DFT results

When ordered Pt3In0.5Ga0.5 in P4/mmm is calculated with r2SCAN meta-GGA (remark: metallic, and in good metals electrons carry most of the heat), the bulk over shear modulus is 3.23, the longitudinal sound speed is 4.23 km/s, the transverse sound speed is 1.98 km/s, the mean sound speed is 2.23 km/s, the Debye temperature is 266 K and the minimum lattice thermal conductivity is 0.73 W/(m K).
When SrLa3MgAlO8 in Amm2 is calculated with r2SCAN meta-GGA, the formation energy is -3.46 eV/atom.
We ran r2SCAN+U on Na2Co5Mo4O16Cl4 in P-1 and found that its elastic constant (C45) is 4.4 GPa, its elastic constant (C46) is -2.2 GPa and its elastic constant (C56) is -3.3 GPa.
We ran HSE12 on Ti3ZnGa3Ge2 in P-62m (on the lattice of Sc3ZnGa3Ge2) and found that its density of states within about 0.2 eV of the Fermi level is 0.399 states/eV per atom.
When Pd(111) on Hf-ended SrHfO3(101) (orthorhombic perovskite structure) is calculated with r2SCAN+rVV10 (remark: this method failed a lab check: a work of adhesion's change between two substrates), the work of separation is 1.48 J/m², the work of adhesion (at most twice the metal's surface energy) is 1.48 J/m² and the contact angle is 103 degrees.
We ran r2SCAN meta-GGA on MgPd3B in Cm and found that its colour CIELAB (L*) is 75, its colour CIELAB (a*) is 3, its colour CIELAB (b*) is 0.00 and its colour CIELAB (C*) is 3.
When perovskite LaPdO3 is calculated with r2SCAN meta-GGA, the unscreened plasma energy of free electrons is 3.36 eV, the least unscreened plasma energy over polarisations is 1.92 eV, the lowest plasmon is 12.04 eV, the sunlight absorbed by an opaque piece is 62 %, the daylight through a 10 nm film is 54 % and the width of hyperbolic range is 0.35 eV.
When Y3ZrN4 in Cmmm is calculated with r2SCAN meta-GGA, the superconducting temperature at other mu star (0.10) is 0.56 K and the superconducting temperature at other mu star (0.16) is 0.00 K.
When the (001) surface plane of beta-zinc molybdate (outermost layer O, subsurface O and ZnMo, from the bulk band edges) is calculated with HSE06 hybrid DFT, the surface electron affinity is 5.58 eV.
We ran HSE06 hybrid DFT on NaBi3O4At2 in Amm2 and found that its calculated band gap is 1.81 eV.
When holes in Rb2SiF6 in Fm-3m is calculated with HSE06 + spin-orbit coupling (remark: The holes are so heavy that they may hop rather than move in bands, which the calculation assumes), the Seebeck coefficient at 600 K (doping 1e+18 per cm³) is 899 μV/K, the Seebeck coefficient at 600 K (doping 1e+19 per cm³) is 701 μV/K, the Seebeck coefficient at 600 K (doping 1e+20 per cm³) is 502 μV/K and the Seebeck coefficient at 600 K (doping 1e+21 per cm³) is 302 μV/K.
When a neutral Ho vacancy in Ba2HoRuO6 in Fm-3m (Ho-rich) is calculated with r2SCAN meta-GGA, the unrelaxed formation energy is 13.17 eV.
When SrSn6Bi2 in C2/m is calculated with r2SCAN+rVV10, the interband ε2 (3 eV) is 14 and the interband ε2 (5 eV) is 5.1.
We ran r2SCAN meta-GGA on Zr4ZnC2Sb in P-6m2 and found that its plasma frequency is 3.63 eV, its rms Fermi velocity is 4.14 ×10⁵ m/s, its resistivity times mean free path is 17.5 ×10⁻¹⁶ Ω m², its lowest plasma frequency is 2.29 eV, its highest plasma frequency is 4.14 eV and its resistivity times mean free path along best axis is 14.6 ×10⁻¹⁶ Ω m².
We ran r2SCAN meta-GGA on Ru4Zn3 in I4/mmm and found that its volume is 13.6 Å³/atom.
We ran r2SCAN meta-GGA on CsCo4As12 in Im-3 and found that its formation energy is -0.23 eV/atom.
When Zn2GeO4 (zinc germanate) in Cmc2_1 is calculated with HSE06 hybrid DFT, the calculated band gap is 3.27 eV. In experiments on Zn2GeO4 (R-3), the band gap is 4.68 eV.
When interstitial Ca in amorphous Si2N2O (mean over sites) is calculated with r2SCAN meta-GGA (remark: the same calculation in HSE06 failed its lab check in oxides; a learned potential made the glass), the transition level above valence band (+2/+1) is 1.94 eV, the transition level above valence band (+1/0) is 2.21 eV and the transition level above valence band (+2/0) is 2.07 eV.
When Zr3Ru3Ge2B in P-62m is calculated with r2SCAN meta-GGA, the wavelength (dip in reflectance) is 460 nm and the reflectance (dip in reflectance) is 50 %.
We ran r2SCAN meta-GGA on Hf3TiIn in Imm2 and found that its density of states within about 0.2 eV of the Fermi level is 0.951 states/eV per atom.
When EuGd(PO4)2 in I-4m2 is calculated with r2SCAN meta-GGA, the hole mass (in the ab plane) is 18 m_e and the hole mass (along c) is 23 m_e.
We ran SCAN0 on ordered CsK0.5Rb0.5PtC2 in Cm (-2% biaxial strain in the (010) plane) and found that its calculated smallest direct gap is 2.438 eV.
We ran r2SCAN meta-GGA on ordered Sr0.5Ca0.5NiP in P-3m1 and found that its resistivity times mean free path along worst axis is 215 ×10⁻¹⁶ Ω m².
We ran MS2 on Ir2SnPb in P-6m2 (remark: doubtful: it includes the strain energy of another functional's geometry) and found that its formation energy is 0.02 eV/atom.
When Nb3Pt2 in I4/mmm is calculated with r2SCAN+SOC, the formation energy is -0.47 eV/atom.
We ran r2SCAN meta-GGA on In2AlPAs2 in Imm2 and found that its formation energy is -0.47 eV/atom.
When ordered PdIn0.5Al0.5 in P4/mmm is calculated with WC+SOC, the density of states within about 0.2 eV of the Fermi level is 0.330 states/eV per atom and the mean Fermi velocity is 8.558 10⁵ m/s.
When Ca5Au4Pb in P4/mmm is calculated with HSE06 hybrid DFT (remark: doubtful: it includes the strain energy of another functional's geometry), the formation energy is -0.71 eV/atom.
We ran PET-MAD-S 1.6 (machine-learned potential) on BaCaPt in P4/nmm and found that its elastic constant C44 is 15.24 GPa, its Poisson's ratio (Hill average) is 0.331, its longitudinal speed of sound in a polycrystal is 2.950 km/s, its transverse speed of sound in a polycrystal is 1.482 km/s and its elastic Debye temperature is 157.6 K.
When Sc3SbO7 in C222_1 is calculated with r2SCAN meta-GGA, the field gradient Vzz (Sb) is 12.4 ×10²¹ V/m², the field gradient's asymmetry (Sb) is 0.18, the quadrupole coupling size (Sb) is 163 MHz and the highest NQR line (Sb) is 48.6 MHz.
We ran DFT (PBEsol) on the (001) surface plane of TiAu2Zn2 in Cmcm (6.5 Å film) and found that its density of states within about 0.2 eV of the Fermi level is 0.602 states/eV per atom.
When C10H8Br2N2Zn in C2/c is calculated with r2SCAN+rVV10, the electrons per atom (filled shells, N 2p) is 3.7, the band centre from the valence band top (filled shells, N 2p) is -4.85 eV, the electrons per atom (filled shells, H 1s) is 0.7, the band centre from the valence band top (filled shells, H 1s) is -5.96 eV, the electrons per atom (filled shells, Zn 3d) is 10 and the band centre from the valence band top (filled shells, Zn 3d) is -5.22 eV.